[DFT (r2SCAN)] chalcopyrite silver gallium disulfide in I-42d: bandgap temperature coefficient dE_g/dT at room temperature = -0.24 meV/K, zero-point renormalization of the band gap = -99 meV, band-gap renormalisation ΔEg at room temperature = -130 meV, band gap shift ΔEg at room temperature relative to 0 K = -31 meV, average high-frequency dielectric constant ε∞ = 6.20; vs experiment: electronic permittivity = 5.7 (chalcopyrite)